Computed values

Compound & Space group & Theory & Result \\
\hline
Ca$_{2}$FeAgO$_{6}$ & R$\bar{3}$ & PBEsol & cell volume (hexagonal axes) 337.4 Å³; number of atoms in the cell 30 \\
Mo$_{2}$AgTe$_{4}$ & Fd$\bar{3}$m & PBEsol & unit cell volume (56 atoms) 1505 Å³; volume per atom 26.88 Å³ \\
Au$_{3}$TeO$_{3}$F$_{3}$ & R3 & r2SCAN & unit cell volume (hexagonal axes, 30 atoms) 488.8 Å³ \\
Ga5AlAs2Sb4 & P3m1 & PBEsol & volume of the conventional unit cell 320.4 Å³; number of atoms in the cell 12; volume per atom 26.70 Å³ \\
Pb5Fe2O7Cl2 & I4/mmm & r2SCAN+U+rVV10 & unit cell volume (Z = 2) 541.8 Å³ \\
rhombohedral AlTiO3 & R3c, #161 & PBEsol & volume of the unit cell (hexagonal axes) 283.9 Å³; number of atoms in the cell 30; volume per atom 9.464 Å³ \\
Ba3SrIn4N4 & I4mm & r2SCAN+SOC & volume of the unit cell 556.8 Å³; number of formula units Z 2; volume per atom 23.20 Å³ \\
Ge3Si & R3m & PBE & unit-cell volume (hexagonal axes, 12 atoms) 275.9 Å³ \\
C$_{5}$H$_{8}$F$_{4}$N$_{2}$O & C2/c & rVV10 & cell volume V (Z = 4) 692.1 Å³ \\
Ta$_{6}$CN$_{2}$ & P312 & PBE & cell volume (9 atoms) 122.3 Å³ \\
CaZr$_{4}$Te$_{2}$Se$_{6}$ & C2/m & r2SCAN & unit cell volume (26 atoms) 733.5 Å³; volume per atom 28.21 Å³ \\
Re2Se3Te & P3m1 & r2SCAN+rVV10 & volume of the conventional unit cell 131.8 Å³; number of formula units Z 1 \\